{"compound": "Pd3Cd", "space_group": "No. 25", "method": "DFT-r2SCAN", "volume of the conventional unit cell (Z = 1) [Å³]": 63.57, "volume per atom [Å³]": 15.89}
{"compound": "Ba2ZnGaPO3", "space_group": "P4/nmm", "method": "HSE06+D3", "unit-cell volume (16 atoms) [Å³]": 259.8}
{"compound": "Pb4GeTe5", "space_group": "No. 139", "method": "MACE-MPA-0 (machine-learned potential)", "conventional cell volume (Z = 2) [Å³]": 678.1}
{"compound": "Re7Ir", "space_group": "P-3m1", "method": "DFT-r2SCAN", "unit cell volume [Å³]": 233.4, "number of atoms in the cell": 16, "volume per atom [Å³]": 14.59}
{"compound": "Pb5SnS6", "space_group": "No. 10", "method": "PET-OMat-S (machine-learned potential)", "unit cell volume (12 atoms) [Å³]": 320.3}
{"compound": "PbPtO4", "space_group": "No. 109", "method": "TM", "unit cell volume (24 atoms) [Å³]": 302.0}
{"compound": "RbGa3", "space_group": "No. 119", "method": "DFT-r2SCAN", "conventional cell volume (Z = 6) [Å³]": 592.6, "volume per atom [Å³]": 24.69}
{"compound": "Zr2InC MAX phase", "space_group": "P63/mmc", "method": "DFT-r2SCAN", "unit cell volume [Å³]": 147.0, "number of atoms in the cell": 8}